With r²SCAN+rVV10 shifted to the HSE06 gap, we obtain for RbS4Sn (P21/c) a calculated blueshift of the absorption onset from the bandgap of 0.22 eV, an absorption threshold for vertical transitions at α = 10 μm⁻¹ of 3.40 eV, an α_dir(589 nm) of 0.00 per μm and an ideal solar conversion efficiency of a 0.5 micron thick PV cell without phonon-assisted absorption of 10.6 %. Calculations on a self-trapped hole in monoclinic GaTe (C2/m) with r²SCAN+rVV10 (remark: no self-trapped carrier was found) yield a polaron binding energy of 0.00 eV.